| Compound | Symmetry | Case | Functional | Result |
|---|---|---|---|---|
| zinc aluminum telluride | I-4 | - | r2SCANh | optical permittivity ε_opt 6.92; minimum optical phonon frequency at q = 0 65 cm^-1; wavenumber of the highest vibrational mode at the Brillouin zone center with TO–LO splitting 340 cm^-1 |
| HfTe3(001) [P21/m]/PbF4(001) [I4/mmm] junction | - | - | r2SCAN+rVV10 | shortest nearest-neighbour distance across the interface 2.89 angstrom; interface dipole -3.54 eV |
| cobalt distannide(1 1 0) surface | I4/mcm | terminated by 2 Sn, with Sn beneath and, on the other side, Sn-terminated, with 2 Co beneath | r2SCAN | surface energy γ̄ (mean of top and bottom surfaces) 0.74 J m⁻²; average of the principal surface stresses (mean of both faces, tension positive) 1.4 N/m |
| AuAlS2 | P63/mmc | at 300 K | r2SCAN | third-order force as a percentage of the second-order force for classical thermal displacements 17; percentage contribution of four-phonon processes to the scattering of heat-carrying phonons 10; wave-like tunneling share of κL in percent 1 |
| CaMg2P2 | P-3m1 | - | r2SCANh | optical permittivity ε_opt 6.71; minimum optical phonon frequency at q = 0 169 cm^-1; wavenumber of the highest vibrational mode at the Brillouin zone center with TO–LO splitting 405 cm^-1 |
| monoclinic silver antimony sulfide | C2/c | mobile holes (h⁺) | HSE06 + spin-orbit coupling | thermopower at 600 K for a doping level of 1e+18 cm⁻³ 743 μV K⁻¹; thermopower at 600 K for a doping level of 1e+19 cm⁻³ 545 μV K⁻¹; thermopower at 600 K for a doping level of 1e+20 cm⁻³ 348 μV K⁻¹; thermopower at 600 K for a doping level of 1e+21 cm⁻³ 155 μV K⁻¹ |
| SrAg4Hg | P-6m2 | - | LDA | density of electronic states g(E) within roughly 0.4 eV on either side of the Fermi level 0.366 states/eV per atom |
| Ba2YAg5S6(1 0 -1) surface | C2/m | Ag-terminated, with Ag beneath, from the bulk band edges | HSE06 | surface electron affinity χ 2.74 eV |